- Pd2MgSc in #225: r²SCAN Drude plasma frequency 6.72 eV, Fermi-surface rms average of v_F 7.13 ×10⁵ m/s, ρλ 8.16 ×10⁻¹⁶ Ω m²
- Ta4BAs in #124: r²SCAN Drude plasma frequency 3.63 eV, Fermi-surface rms average of v_F 4.76 ×10⁵ m/s, ρλ 19.3 ×10⁻¹⁶ Ω m², lowest Drude plasma frequency 3.37 eV, highest plasma frequency ω_p in any direction 4.11 eV, ρ_0λ along the best axis 16.3 ×10⁻¹⁶ Ω m²
- Y3Ru2Ge2 in Pbcm: r²SCAN Drude plasma frequency 1.89 eV, Fermi-surface rms average of v_F 2.70 ×10⁵ m/s, ρλ 41.8 ×10⁻¹⁶ Ω m², lowest Drude plasma frequency 1.13 eV, highest plasma frequency ω_p in any direction 2.70 eV, ρ_0λ along the best axis 22.9 ×10⁻¹⁶ Ω m²
- AgCaSrBa2 in #123: r²SCAN Drude plasma frequency 2.31 eV, Fermi-surface rms average of v_F 3.77 ×10⁵ m/s, ρλ 37.5 ×10⁻¹⁶ Ω m², lowest Drude plasma frequency 2.12 eV, highest plasma frequency ω_p in any direction 2.40 eV, ρ_0λ along the best axis 35.7 ×10⁻¹⁶ Ω m²